Simulation summary

formula	symmetry	system	method	remark	r2SCAN+U Boltzmann-transport lattice thermal conductivity κl along the highest-κ direction at room temperature [W m⁻¹ K⁻¹]	κl,avg (300 K, isotopically pure, BTE, r²SCAN+U) [W m⁻¹ K⁻¹]	lattice thermal conductivity along the a axis at room temperature from the Boltzmann transport equation with r2SCAN+U [W m⁻¹ K⁻¹]	lattice thermal conductivity along the b axis at room temperature (BTE, r2SCAN+U) [W m⁻¹ K⁻¹]	phonon thermal conductivity in the c direction at room temperature from the BTE with r2SCAN+U force constants [W m⁻¹ K⁻¹]
Mg₂O₃V	P-3m1	temperature: 300	r²SCAN+U	without scattering by spins	31.95	31.81	31.95	31.95	24.67
Ge₂O₆V	P4₂/mnm	temperature: 300	r²SCAN+U	without scattering by spins	33.10	27.96	23.91	23.91	33.10